Simulation summary

Within r2SCAN meta-GGA, ScAgC (space group P4/mmm) is found to have a volume of the conventional unit cell of 1097 Å³ and a number of atoms in the cell of 75. Within DFT (PBEsol), monoclinic Ga2TiHfAs2 (space group C2) is found to have a cell volume of 197.5 Å³ and a number of formula units Z of 2. rhombohedral Ga3InTe2Se2 (space group R3m) was studied in r2SCAN+D4, where its unit-cell volume (hexagonal axes, 24 atoms) equals 689.8 Å³ and its volume per atom equals 28.74 Å³. Within r2SCAN meta-GGA, orthorhombic MnCu2O4 (space group P2_12_12) is found to have a volume of the conventional unit cell (Z = 2) of 137.2 Å³. Within vdW-DF-C09, rhombohedral Zn3Hg2SSe4 (space group R3m) is found to have a cell volume (hexagonal axes, 30 atoms) of 724.8 Å³. P8S19 (space group R3) was studied in r2SCAN+D4, where its cell volume V (hexagonal axes, 81 atoms) equals 2406 Å³ and its volume per atom equals 29.70 Å³. Within r2SCAN+U, monoclinic FeNi3BaO8 (space group C2/m) is found to have a volume of the unit cell (Z = 2) of 360.1 Å³. Within rev-vdW-DF2, monoclinic Pt2SnHfSe8 (space group C2/m) is found to have a unit-cell volume (Z = 2) of 556.2 Å³. Within r2SCAN meta-GGA, tetragonal AlW (space group P4/mmm) is found to have a unit cell volume (2 atoms) of 30.65 Å³. Within DFT (PBE), orthorhombic GaCr9GeSi (space group Pmm2) is found to have a unit cell volume of 284.9 Å³ and a number of atoms in the cell of 24. Within PET-MAD-S 1.6 (machine-learned potential), orthorhombic AlPt5 (space group Cmmm) is found to have a unit cell volume (Z = 2) of 179.9 Å³. Within MACE-MPA-0 (machine-learned potential), PbAg2SiSTe3 (space group Cm) is found to have a unit cell volume of 476.3 Å³ and a number of atoms in the cell of 16.